{"formula": "stibnite Sb2S3", "sg": "#62", "case": "self-trapped electron polaron", "xc": "r2SCAN+rVV10", "remark": "no self-trapped carrier was found", "trapping energy [eV]": 0.00}
{"formula": "BaSrPd2Si2Ge4", "sg": "#38", "xc": "DFT (PBEsol)", "bulk modulus [GPa]": 86}
{"formula": "InBr", "sg": "#63", "case": "biaxial ε∥ = -4.5%, (010) plane", "xc": "DFT (r2SCAN)", "lowest optical phonon at the zone centre (negative if imaginary) [cm⁻¹]": 26.53}
{"formula": "ZrTiC2", "sg": "#164", "xc": "DFT (PBEsol)", "formation energy [eV/atom]": -0.8}